Computed values

LDA predicts that zinc-blende MgSe in F-43m has a cell volume V (Z = 4) of 203.3 Å³ and a volume per atom of 25.41 Å³. r²SCAN gives ordered Ge₀.₅Si₀.₅O₂ in C222₁ a cell volume V of 343.9 Å³ and a number of atoms in the cell of 24. rigid-ion Morse (force field) predicts that TiO2 in P3121 has a cell volume V (Z = 3) of 172.7 Å³. PBEsol predicts that MgZnS2 in Pmc21 has a cell volume V of 167.0 Å³ and a number of atoms in the cell of 8. r²SCAN predicts that rock-salt CrC has a cell volume V of 70.88 Å³, a number of atoms in the cell of 8 and a volume per atom of 8.860 Å³. r²SCAN predicts that Ba₃Cu₄Al₂ in C2/m has a cell volume V of 470.0 Å³ and a number of formula units Z of 2. r²SCAN predicts that ScBeGe in I4₁md has a cell volume V of 187.9 Å³ and a number of atoms in the cell of 12. SevenNet-l3i5 (machine-learned potential) gives Pt₁₀In₂CTe in Pmmm a cell volume V of 234.5 Å³ and a number of formula units Z of 1. PBEsol gives TaNb in Cmmm a cell volume V of 70.32 Å³, a number of formula units Z of 2 and a volume per atom of 17.58 Å³. r2SCAN+SOC predicts that Pd₂AuSn₂ in P3̄m1 has a cell volume V of 98.52 Å³ and a number of formula units Z of 1. HSE06 gives GaAlO3 in P63/mmc a cell volume V of 94.80 Å³ and a number of atoms in the cell of 10. r²SCAN gives Ba₂SnPb₃Te₆ in Cm a cell volume V (Z = 2) of 899.4 Å³. r²SCAN predicts that LaY₂Ge₄ in Immm has a cell volume V (14 atoms) of 324.9 Å³. SevenNet-l3i5 (machine-learned potential) gives Li₃Cr₂Zn₃ in P4mm (remark: doubtful: it relaxed to a cell whose proportions differ from the given one's by over 8%) a cell volume V of 121.7 Å³ and a number of atoms in the cell of 8. SevenNet-l3i5 (machine-learned potential) predicts that Ba2CoNiSe4 in P4mm has a cell volume V (Z = 1) of 197.7 Å³. GFN1-xTB (tight binding) predicts that ordered Ge₀.₃₇₅Si₀.₆₂₅ in Amm2 has a cell volume V of 365.2 Å³ and a number of atoms in the cell of 16.